Computed values

With r2SCAN meta-GGA, we obtain for interstitial Be in Hf4GaC2 (Cmcm) a binding energy for single-Be insertion of -2.04 eV, a relaxation volume of one Be interstitial of 6.8 Å³ and a net cell magnetic moment change ΔM for one added Be atom of 0.00 μB.